Calculated properties

compound	symmetry	functional	result
La$_{2}$ScTiS$_{6}$	P2$_{1}$/c, #14	DFT-r2SCAN	electron DOS mass m$_{de}$ 5.9 m_e; effective density of states in the conduction band at room temperature 3.6e+20 cm^-3; energy separation to the next conduction band of the same spin 0.01 eV; m$_{h}$* 10 m_e; hole density-of-states effective mass 12 m_e; effective density of states for holes at room temperature 1.1e+21 cm^-3
K6PuO6	R-3	DFT-r2SCAN	electron DOS mass m$_{de}$ 21 m_e; effective density of states in the conduction band at room temperature 2.4e+21 cm^-3; energy separation to the next conduction band of the same spin 0.00 eV; energy of the opposite-spin conduction band minimum above the CBM 0.64 eV; hole density-of-states effective mass 14 m_e; effective density of states for holes at room temperature 1.3e+21 cm^-3